With r²SCAN, we obtain for Ba4PdAg3 [Pmm2, No. 25] a mean Bader basin volume (Ba) of 32.7 Å³, a mean Bader basin volume (Pd) of 36.0 Å³ and a mean Bader basin volume (Ag) of 37.2 Å³. Calculations on Mg4PtCu2 [R-3m, No. 166] with r²SCAN yield a mean Bader basin volume (Mg) of 6.8 Å³, a mean Bader basin volume (Pt) of 31.9 Å³ and a mean Bader basin volume (Cu) of 30.2 Å³. With r²SCAN, we obtain for Sr2Cu4ZnGe3 [P-4m2, No. 115] a mean Bader basin volume (Sr) of 17.9 Å³, a mean Bader basin volume (Cu) of 16.4 Å³, a mean Bader basin volume (Zn) of 16.6 Å³ and a mean Bader basin volume (Ge) of 21.7 Å³. Calculations on CaNbNi10 [Pmmm, No. 47] with r²SCAN yield a mean Bader basin volume (Ca) of 12.1 Å³, a mean Bader basin volume (Nb) of 14.3 Å³ and a mean Bader basin volume (Ni) of 12.6 Å³.